B4Al3Sb4As3 (space group Imm2) was studied in DFT (r2SCAN), where its cell volume equals 569.0 Å³, its number of atoms in the cell equals 28 and its volume per atom equals 20.32 Å³.
Co2Ga3 (space group P-3m1) was studied in DFT (r2SCAN), where its volume of the conventional unit cell equals 67.40 Å³ and its number of atoms in the cell equals 5.